Simulation summary

| Crystal | Symmetry | Case | Functional | Result |
|---|---|---|---|---|
| Pm-3m ScF3(110) on P42/mnm SnO2(100) | - | - | r2SCAN+rVV10 with HSE06 band edges | valence-band edge of the film above that of the substrate -2.35 eV; conduction-band edge of the film above that of the substrate 3.59 eV |
| CuScSnTe3 | Pnma | recoil-free γ-ray resonance absorption by tin-119 | r2SCAN+rVV10 | Sn isomer shift δ (vs. CaSnO3 or SnO2) 3.69 mm/s; Mössbauer quadrupole splitting of tin -0.28 mm/s; principal EFG component V_zz at the Sn site 3.36 ×10²¹ V/m²; η_Q(Sn) 0.27 |
| DyNi4Si | Cmmm | - | r²SCAN | spectral reflectance R(λ) at 450 nm 54 %; spectral reflectance R(λ) at 550 nm 61 %; spectral reflectance R(λ) at 633 nm 63 %; spectral reflectance R(λ) at 650 nm 64 % |
| MgPd6Cu5 | Immm | - | r²SCAN | optical absorption per unit volume of a small spherical particle in water between 400 and 700 nm 19 μm²/μm³; optical absorption per unit volume of a small spherical particle in water between 700 and 1350 nm 5.1 μm²/μm³ |
| EuPdSi3 | I4mm | - | r²SCAN | Eu 5d projected DOS at the Fermi level (states/eV per Eu atom) 0.24; Eu 4f projected DOS at the Fermi level (states/eV per Eu atom) 0.79; Pd 4d projected DOS at the Fermi level (states/eV per Pd atom) 0.15; Si 3p projected DOS at the Fermi level (states/eV per Si atom) 0.26 |
| Zr2NbCu | P4/mmm | - | r²SCAN | real part of the dielectric constant at a wavelength of 633 nm -6.0; imaginary permittivity ε″ at 633 nm 19 |
| caesium peroxide | Immm | vacant O site | DD-RSH-CAM | (0/-) thermodynamic transition level above the valence band edge 4.72 eV; (0/-) thermodynamic transition level below the conduction band edge 0.59 eV |
| NaCaHoH6 | P-6 | - | r²SCAN | in-plane (ab) electron effective mass 1.6 m_e; electron effective mass along the c axis 0.59 m_e |